DFT results

Crystal & Symmetry & Case & Functional & Remark & Result \\
\hline
Ge$_{2}$Mo$_{3}$Sn & #156 & - & HSE06 & - & density of states within about 0.4 eV of the Fermi energy 0.392 states/eV per atom; spin polarization ratio near the Fermi energy 5.18 %; maximum atom-resolved spin moment 2.847 μ_B \\
AlNNa$_{3}$O$_{9}$P$_{3}$ & #198 & - & r²SCAN & - & splitting of the top two valence bands 0.00 eV \\
RbHC$_{4}$O$_{4}$Cl$_{6}$ & #15 & - & r2SCAN+rVV10 shifted to the HSE06 gap & - & E$_{onset}$ (direct absorption, α = 1/μm) 6.04 eV; calculated absorption threshold measured from the band-gap energy 0.14 eV; E$_{onset}$ (direct absorption, α = 10/μm) 6.62 eV; direct-transition absorption coefficient α(589 nm) 0.00 per μm; ideal solar cell efficiency for a 0.5 μm thick absorber with direct absorption only 0.0 % \\
Cl$_{2}$NbSe$_{2}$ & #2 & n-type carriers & r2SCAN + spin-orbit coupling & The undoped crystal's own electrons and holes change the coefficient by 10 μV/K or more up to 10¹⁸ per cm³ at 900 K, and the second set's often at heavier doping and lower temperature too. Those values hang on the gap, and on giving electrons and holes the same relaxation time. r2SCAN usually makes a gap too narrow. HSE06 gives these bands a gap of 1.87 eV & thermopower S with 1e+18 carriers/cm³ at 300 K -664 μV/K; thermopower S with 1e+19 carriers/cm³ at 300 K -466 μV/K; thermopower S with 1e+20 carriers/cm³ at 300 K -270 μV/K; thermopower S with 1e+21 carriers/cm³ at 300 K -90 μV/K \\
alpha-CuNb$_{2}$O$_{6}$ & - & - & r²SCAN & - & ratio of bulk modulus to shear modulus 2.02; longitudinal sound velocity 5.97 km/s; transverse acoustic velocity 3.26 km/s; v$_{m}$ 3.63 km/s; θ$_{D}$ 481 K; minimal lattice thermal conductivity (k$_{min}$) 1.4 W/(m·K) \\
BiSe$_{3}$Sr & #12 & - & HSE06 & - & calculated E$_{g}$ 1.6 eV \\
delafossite AgScO2 & R-3m & - & r²SCAN & - & highest longitudinal-optic (LO) polar mode frequency 689 1/cm \\
AsBaFMg & #129 & - & r²SCAN & - & second-order elastic constant C$_{11}$ 105 GPa; second-order elastic constant C$_{12}$ 17.2 GPa; second-order elastic constant C$_{13}$ 33.1 GPa; second-order elastic constant C$_{33}$ 64.0 GPa; second-order elastic constant C$_{44}$ 29.9 GPa; second-order elastic constant C$_{66}$ 29.8 GPa \\
CoCu$_{3}$Ni$_{4}$ & #10 & +1% biaxial strain in the (001) plane & HSE06 & - & net magnetization 0.7 μ_B/atom \\
O$_{2}$Se & #19 & - & r2SCAN+rVV10 & - & vibrational free energy at 50 K 66 meV/atom; vibrational free energy at 100 K 64 meV/atom; vibrational free energy at 200 K 52 meV/atom; vibrational free energy at 298 K 32 meV/atom; vibrational free energy at 600 K -65 meV/atom; vibrational free energy at 1000 K -248 meV/atom \\
BCoNSc & #129 & - & r2SCAN + spin-orbit coupling & - & Co orbital moment for magnetization along the c axis 0.006 μ_B; m$_{orb}$(Co) for M ∥ a 0.007 μ_B \\
BrCl$_{5}$In$_{2}$Mg$_{2}$ & #139 & - & HSE06 & - & calculated E$_{g}$ 4.1 eV \\
TaNb2Te6 & Cm & - & r2SCAN+rVV10 & - & second-order elastic constant C$_{46}$ 16.3 GPa \\
Ruddlesden–Popper Ca$_{3}$Mn$_{2}$O$_{7}$ & #36 & manganese-site rhenium, 1 in 8 & PBEsol & not the ground state; doubtful & substitution energy 0.6 eV \\
MgZnSe2 & Pmn21 & F on Se's site, site 2a at 0 0.1 0.62 & r2SCAN+rVV10 with HSE06 band edges & - & number of unpaired electrons (q = +1) 0.00; number of unpaired electrons (q = 0) 1; number of unpaired electrons (q = -1) 0.00 \\
LiRa2IO6 & Fm-3m & - & r²SCAN & - & DOS effective mass m$_{d}$* of the conduction band 0.55 mₑ; conduction band effective density of states N$_{c}$ at 300 K 1e+19 per cm³; CB1–CB2 separation 3.36 eV; m$_{h}$ 3.1 mₑ; m$_{h}$* (DOS) 12 mₑ; valence band effective density of states N$_{v}$ at 300 K 1.1e+21 per cm³ \\
Mg3Si2 & P4/mbm & - & PBEsol & - & lowest Γ-point phonon frequency excluding acoustic modes (imaginary reported as negative) 138.6 1/cm; phonon-limited in-plane resistivity ρ$_{ab}$ at 300 K 15.91 uOhm cm; c-axis resistivity due to electron-phonon scattering at 300 K 7.143 uOhm cm; dimensionless electron–phonon coupling λ$_{el}$-ph 0.333; electron mean free path at 300 K 13.73 nm \\
BiO$_{8}$PPb$_{4}$ & #2 & - & r2SCAN+rVV10 & - & occupation n_6p per Bi atom 1.4; normalized first moment of the occupied Bi 6p projected density of states about the VBM -3.60 eV; occupation n_3p per P atom 1.1; normalized first moment of the occupied P 3p projected density of states about the VBM -5.54 eV; occupation n_2p per O atom 5.0; normalized first moment of the occupied O 2p projected density of states about the VBM -2.84 eV \\
melt-quenched amorphous Se$_{0.47}$Te$_{0.3}$Ge$_{0.13}$S$_{0.1}$ & - & - & r²SCAN & a learned potential made the glass & static relative permittivity 15.614 \\
Mg$_{8}$NiZn$_{2}$ & #12 & - & r²SCAN & - & Ni 3d PDOS at E$_{F}$ (states/eV/Ni atom) 0.33; Zn 3d PDOS at E$_{F}$ (states/eV/Zn atom) 0.003 \\
Ga$_{4}$MgSc$_{5}$ & #123 & - & r²SCAN & metallic, and in good metals electrons carry most of the heat & ratio of bulk modulus to shear modulus 1.98; longitudinal sound velocity 5.24 km/s; transverse acoustic velocity 2.88 km/s; v$_{m}$ 3.21 km/s; θ$_{D}$ 355 K; minimal lattice thermal conductivity (k$_{min}$) 0.85 W/(m·K) \\
CoFePd$_{5}$ & #160 & - & EAM (force field) & - & elastic constant C$_{44}$ 49.02 GPa; Hill-averaged Poisson ratio 0.364; longitudinal acoustic velocity (polycrystalline average) 4.918 km/s; shear sound speed (polycrystalline) 2.275 km/s; elastic Debye temperature θ$_{D}$ 317.3 K \\
Ba2SrCo2O6 & R-3m & - & r2SCAN+U & - & EFG tensor eigenvalue V$_{zz}$ for Ba 3.07 ×10²¹ V/m²; EFG asymmetry parameter η at the Ba site 0.01; magnitude of e²qQ/h at the Ba site 17.5 MHz; highest nuclear quadrupole resonance frequency of barium 8.75 MHz; EFG tensor eigenvalue V$_{zz}$ for Sr -12.2 ×10²¹ V/m²; EFG asymmetry parameter η at the Sr site 0.00 \\
AgCa$_{2}$NRh & #123 & - & PBEsol & - & density of states within about 0.4 eV of the Fermi energy 0.386 states/eV per atom; Voigt–Reuss–Hill shear modulus 43.89 GPa; Hill Young's modulus E$_{H}$ 112.0 GPa; elastic constant C$_{11}$ 129.0 GPa; elastic constant C$_{12}$ 21.70 GPa; elastic constant C$_{13}$ 49.93 GPa \\
Ba3Sc2WO9 & P-3m1 & - & r²SCAN & - & position of the strongest infrared absorption band 228 1/cm; integrated IR intensity (strongest peak) 3873 km/mol; sum of IR intensities 18978 km/mol; highest longitudinal-optic (LO) polar mode frequency 772 1/cm \\
Sr2Zn2Sb2O & P63/mmc & - & r2SCAN shifted to the HSE06 gap & - & index of refraction at 589 nm for light polarized perpendicular to the c-axis 3.90; refractive index along the c axis at 589 nm 2.97 \\
Al$_{2}$CuLaPt & #129 & - & r²SCAN & - & occupation n_5d per La atom 2.2; band center ε_5d − E$_{F}$ of occupied La states -2.41 eV; occupation n_4f per La atom 0.2; band center ε_4f − E$_{F}$ of occupied La states -1.92 eV; occupation n_5d per Pt atom 9.0; band center ε_5d − E$_{F}$ of occupied Pt states -3.75 eV \\
O$_{2}$Sr & #139 & - & r²SCAN & - & average self-force constant of Sr 115 N/m; average self-force constant of O 171 N/m \\
S$_{3}$SeSn$_{3}$ & #63 & - & r2SCAN+rVV10 & - & calculated E$_{g}$ 0.0 eV \\
Ra2SrV2O8 & R3m & - & r2SCAN shifted to the HSE06 gap & - & index of refraction at 589 nm for light polarized perpendicular to the c-axis 1.99; refractive index along the c axis at 589 nm 2.01 \\
FeNi$_{2}$ & #141 & - & r²SCAN & - & density of states at the Fermi level 0.95 per eV per atom \\
Rb2VI5 & Cm & - & r2SCAN+U+rVV10 & - & distance to the convex hull 65 meV/atom; mass per unit volume 3.98 g/cm³; formation energy with SOC -1.080 eV per atom \\